dicalcium stannate (Ca2SnO4) (Pbam, orthorhombic), O 1s core level by HSE06 hybrid DFT -> binding energy relative to the valence band maximum 526.13 eV
potassium zinc fluoride (100)/aluminum phosphide (110) stack by r2SCAN+rVV10 -> work of separation W_sep 1.59 J m⁻², minimum interfacial distance 1.72 Å, interfacial dipole energy -0.802 eV
caesium gadolinium sulfate (CsGd(SO4)2) (R32, rhombohedral) by r2SCAN meta-GGA -> magnetic polarization J 0.40 T
amorphous (SiO2)0.571(CaO)0.33(Al2O3)0.099 by r2SCAN with HSE06's shift (remark: a learned potential made the glass) -> theoretical Tauc gap energy E_T 6.432 eV, index of refraction at 633 nm 1.589
γ-tellurium(IV) oxide, Sb atom occupying a Te lattice site (Sb_Te), in the growth limit that most favours this defect by r2SCAN with HSE06 band edges -> defect formation energy at the valence band maximum (q = +1) 0.50 eV, defect formation energy at the valence band maximum (q = 0) 1.45 eV, defect formation energy at the valence band maximum (q = -1) 2.64 eV
LaMgCu2Ga2 (P-3m1, trigonal) by r2SCAN meta-GGA -> bulk elastic modulus 82 GPa
SrCaCr2O8 (I-4m2, tetragonal), electrons by HSE06+SOC -> S (900 K, doping 1e+18 cm⁻³) -681 uV/K, S (900 K, doping 1e+19 cm⁻³) -483 uV/K, S (900 K, doping 1e+20 cm⁻³) -288 uV/K, S (900 K, doping 1e+21 cm⁻³) -118 uV/K
TiRuNiAl (P4mm, tetragonal) by HSE06 hybrid DFT (remark: doubtful: it includes the strain energy of another functional's geometry) -> E_form -0.81 eV per atom
Pb7STe6 (C2/m, monoclinic) by DFT (PBEsol) -> E_form -0.39 eV per atom
La4Bi2S9 (Pnma, orthorhombic), La self-interstitial (La_i), in the growth limit that most favours this defect by r2SCAN+rVV10 with HSE06 band edges (remark: further charges may be stable) -> defect formation energy at the valence band maximum (q = +3) 0.13 eV, defect formation energy at the valence band maximum (q = +2) 1.69 eV, defect formation energy at the valence band maximum (q = +1) 3.33 eV, defect formation energy at the valence band maximum (q = 0) 5.01 eV
Hf3GaN (Cmcm, orthorhombic) by r2SCAN+rVV10, from the optical spectrum -> ħω_p (Drude) 4.13 eV
Nb3Cr (R-3m, rhombohedral) by r2SCAN meta-GGA -> first-neighbor distance r(Nb–Nb) 2.76 Å, shortest Nb–Cr distance 2.77 Å
LiCuGa2S4 (I-4, tetragonal) by HSE06+D3 -> V/N 18.5 Å³ per atom
Mn3Ta2O8 (I41/a) by r2SCAN+U and HSE06 -> highest infrared-active longitudinal optical mode frequency 828 1/cm
Ca3CuN2O (P4/mmm) by DFT (PBEsol) -> E_form -1.33 eV per atom
Rb2Ni(H2P2O7)2·2H2O (P-1), at 300 K by r2SCAN+U -> lattice thermal conductivity along the b axis within a single 100 nm grain 0.94 W/m-K